First-principles data

Crystal; Symmetry; System; Method; Remark; Result
NaTl-type NaIn; -; (100) surface, terminated by half a plane of NaIn, with NaIn beneath; r2SCAN; -; work function φ 3.1 eV
orthorhombic Sm2O2(CO3); Cmcm; -; r2SCAN; 4f levels left out; theoretical energy band gap 4.6 eV
tetragonal Ru2GaP; P4/mmm; -; r2SCAN; -; bulk modulus 244 GPa
tetragonal Be2GeSiN4; I-4; Mn_Ge defect; r2SCAN, against HSE06's band edges; -; "defect donor level below the conduction band edge 2.61 eV; EA − EV 2.84 eV; depth of the deepest CTL from the closest band edge 2.11 eV"